DFT results

| Crystal | Symmetry | Theory | Remark | Result |
|---|---|---|---|---|
| PbFe(TeO3)2 | C2/c | r2SCAN+U+rVV10 | - | conventional cell volume (Z = 4) 679.2 Å³ |
| BaSrMgTeO6 | Cm | HSE06 hybrid DFT | doubtful | unit cell volume (Z = 2) 257.9 Å³; volume per atom 12.89 Å³ |
| HgCr₂O₄ | Fd-3m, #227 | r2SCAN meta-GGA | - | conventional cell volume 655.8 Å³; number of atoms in the cell 56 |
| SnSi₂S₆ | C2, #5 | MACE-MPA-0 (machine-learned potential) | - | cell volume (18 atoms) 441.9 Å³ |
| SrAlInS4 | Ama2 | DFT (PBE) | - | unit cell volume 711.9 Å³; number of atoms in the cell 28 |
| CdF4 | C2/m | r2SCAN+rVV10 | - | unit-cell volume (Z = 2) 131.2 Å³ |
| KBaAu₂H₆ | C2/c, #15 | r2SCAN meta-GGA | - | unit cell volume 619.6 Å³; number of atoms in the cell 40 |
| LaZn₃O₄ | Pm-3n, #223 | SevenNet-0 (machine-learned potential) | - | volume of the conventional unit cell (Z = 2) 208.2 Å³ |
| ordered In₀.₅Ga₀.₅Se | R3m, #160 | PBE+D3(BJ) | - | unit cell volume (hexagonal axes) 321.7 Å³; number of atoms in the cell 12 |
| V₂Rh₂In | I4/mmm, #139 | r2SCAN meta-GGA | - | volume of the unit cell (Z = 2) 147.6 Å³ |
| Bi₂MgCo₂O₈ | C2/m, #12 | r2SCAN+U | - | volume of the conventional unit cell (26 atoms) 322.1 Å³; volume per atom 12.39 Å³ |
| CuHg₂GaTe₂S₂ | C2, #5 | SevenNet-0 (machine-learned potential) | - | cell volume (16 atoms) 439.0 Å³ |
| InGaAs₂ | P3m1, #156 | DFT-LDA | - | conventional cell volume 99.58 Å³; number of formula units Z 1 |
| PdV₂S₂Se₄ | C2/m, #12 | rVV10 | - | volume of the conventional unit cell (Z = 2) 360.3 Å³; volume per atom 20.02 Å³ |
| Cs₃Ni₂F₉ | P6₃/mmc, #194 | PBE+U | - | volume of the unit cell 530.6 Å³; number of formula units Z 2 |
| NbPt₃S₈ | P-3m1, #164 | DFT-LDA | doubtful: it relaxed to a cell whose proportions differ from the given one's by over 8% | cell volume (12 atoms) 215.2 Å³ |
| Cs₃MgCl₅ | I4/mcm, #140 | r2SCAN+rVV10 | - | cell volume (36 atoms) 1217 Å³; volume per atom 33.80 Å³ |
| AgCu₂Sn | I-4m2, #119 | DFT-LDA | - | volume of the conventional unit cell (Z = 2) 118.9 Å³; volume per atom 14.86 Å³ |
| LaBi₆Se₂ | P-3m1, #164 | r2SCAN+rVV10 | - | unit-cell volume (Z = 1) 303.8 Å³; volume per atom 33.75 Å³ |
| WHfVO6 | P312 | PET-OMat-S (machine-learned potential) | not the ground state | cell volume V 104.0 Å³; number of formula units Z 1 |
| La₂Ag₄Al₃Sn | P-4m2, #115 | r2SCAN meta-GGA | - | cell volume (10 atoms) 221.2 Å³ |
| Fe₄Co₃Ni | Im-3m, #229 | PET-OMat-S (machine-learned potential) | - | unit cell volume (Z = 2) 183.6 Å³; volume per atom 11.47 Å³ |
| Ho₂Y₃Fe₅Al | Cmcm, #63 | DFT (PBE) | - | conventional cell volume (44 atoms) 869.4 Å³ |
| Cd5SSe3Te | I4mm | MACE-MPA-0 (machine-learned potential) | - | unit cell volume 488.8 Å³; number of atoms in the cell 20 |